DFT results

| compound | symmetry | method | La 5d partial density of states at the Fermi level per eV per La atom | La 4f partial density of states at the Fermi level per eV per La atom | Ag 4d partial density of states at the Fermi level per eV per Ag atom | Si 3p partial density of states at the Fermi level per eV per Si atom |
|---|---|---|---|---|---|---|
| LaAg6Si2 | P4/mmm, #123 | DFT (r2SCAN) | 0.70 | 0.081 | 0.054 | 0.30 |